rhombohedral Ge$_2$O$_3$Cl$_2$ (R-3)
functional: r2SCAN+D4
formation energy from the elements: -1.47 eV per atom

2H-MoTe$_2$, two-dimensional (2D) nanosheet, 2 layers
functional: rev-vdW-DF2
cleaving energy: 0.36 J/m2

CaCu2S2 (P-3m1)
functional: r2SCAN meta-GGA
crystallographic density D$_x$: 4.50 g/cc
formation energy ΔE$_{cp}$ relative to the most competing phases: 17 meV/atom
E$_{coh}$ per atom: 4.26 eV per atom

LiSn2VO6 (R-3)
functional: r2SCAN+U
crystallographic density D$_x$: 5.78 g/cc

elpasolite Rb2NaAlF6 (Fm-3m)
functional: r2SCAN meta-GGA
centroid of the occupied Rb p-projected density of states: -6.51 eV

CaMg3GeN4 (Cm)
functional: HSE06 hybrid DFT
theoretical band gap: 2.36 eV

TaSiB (Cmcm)
functional: r2SCAN meta-GGA
crystallographic density D$_x$: 10.50 g/cc
formation energy ΔE$_{cp}$ relative to the most competing phases: 54 meV/atom
E$_{coh}$ per atom: 6.82 eV per atom
D(E$_F$): 0.10 per eV per atom

bazirite (BaZrSi$_3$O$_9$)
functional: r2SCAN meta-GGA
crystallographic density D$_x$: 3.78 g/cc
formation energy ΔE$_{cp}$ relative to the most competing phases: -10 meV/atom
E$_{coh}$ per atom: 6.67 eV per atom
measured: density 3.82 g/cm³ (bazirite, natural mineral)

tetragonal GaSi$_2$As (I-42d)
functional: HSE06 hybrid DFT
theoretical band gap: 1.07 eV

hexagonal Sr$_4$OI$_6$ (P6$_3$mc)
functional: r2SCAN+rVV10
dn_avg/dP: 23.25 10⁻³ per GPa
highest photoelastic stress coefficient: 5.32 per TPa
maximum M$_2$ (longitudinal acoustic mode): 16.1 10⁻¹⁵ s³/kg
largest Brillouin scattering figure of merit n⁷p²/ρv: 248.3 10⁻⁹ m² s/kg

(HF)3(NF3) (R3)
functional: r2SCAN+rVV10
crystallographic density D$_x$: 1.95 g/cc
formation energy ΔE$_{cp}$ relative to the most competing phases: 54 meV/atom
E$_{coh}$ per atom: 2.89 eV per atom

Ac2NiMnO6 (Fm-3m), transition: Curie
functional: r2SCAN+U fit to orders, Monte Carlo
T$_C$ (energy-mapping method): 348 K

C (R-3m), at 4 GPa
functional: rev-vdW-DF2
C$_{11}$: 1091 GPa
C$_{12}$: 242.0 GPa
C$_{13}$: -4.29 GPa
C$_{33}$: 82.67 GPa

K2TiO2F2 (Fmm2)
functional: r2SCAN+rVV10
remark: without LO-TO splitting
top zone-centre optical mode: 571 cm⁻¹

trigonal SrSc$_2$ZrS$_6$ (P-31m)
functional: r2SCAN meta-GGA
crystallographic density D$_x$: 2.97 g/cc
formation energy ΔE$_{cp}$ relative to the most competing phases: 18 meV/atom
E$_{coh}$ per atom: 5.47 eV per atom

tetragonal AlB$_3$N$_4$ (P-4m2), -2.25% biaxial strain in the (100) plane
functional: PBE+D3(BJ)
total energy per atom referenced to zero strain: 19.44 meV/atom
mean in-plane stress σ$_∥$ (positive = tensile): -20.47 GPa

tetragonal SnZrSe$_4$ (I-4)
functional: DFT (PBEsol)
remark: doubtful
static k value: 13.5

LiSn3 (F-43m)
functional: r2SCAN, quasi-harmonic to first order
direction-averaged linear expansion coefficient α$_L$(300 K) computed with the r2SCAN functional: 12.6 ppm/K
mean linear CTE (300–1000 K, r2SCAN): 13.2 ppm/K
Grüneisen γ (300 K, r²SCAN): 1.01
r2SCAN thermal pressure coefficient at 300 K: 1.37 MPa/K

rhombohedral NbSe$_2$ (R-3m), two-dimensional (2D) nanosheet, 4 layers
functional: PBE+D3(BJ)
cleaving energy: 0.59 J/m2

RbCdAs3O6 (Ama2)
functional: GW (G0W0@r2SCAN)
theoretical band gap: 4.87 eV

tetragonal AlBN$_2$ (P-4m2), +4.5% biaxial strain in the (001) plane
functional: DFT (PBEsol)
C$_{33}$: 386.1 GPa
C$_{44}$: 193.9 GPa
total energy per atom referenced to zero strain: 44.41 meV/atom
mean in-plane stress σ$_∥$ (positive = tensile): 18.38 GPa
isotropic Poisson ratio (VRH): 0.203
isotropic aggregate V$_P$: 11.58 km s⁻¹

cubic Ba$_2$OsH$_6$ (Fm-3m)
functional: HSE06 with spin-orbit coupling
bandgap calculated using HSE06 with SOC: 2.82 eV
HSE06 valence-band split-off gap Δ$_{so}$: 0.493 eV
HSE06 spin-splitting energy ΔE at the VBM: 0.000 meV
HSE06 Rashba coefficient α$_R$ at the VBM: 0.00 eV Å
HSE06 spin splitting at the conduction band minimum: 0.000 meV
CBM Rashba splitting coefficient calculated with HSE06: 0.00 eV Å

cubic Na$_2$MoO$_3$(SeO$_3$) (P2$_1$3)
functional: r2SCAN+U
net spin moment: 0.00 μB/atom

orthorhombic SnO (Pmn2$_1$), two-dimensional (2D) nanosheet, 1 layer
functional: PBE+D3(BJ)
cleaving energy: 0.39 J/m2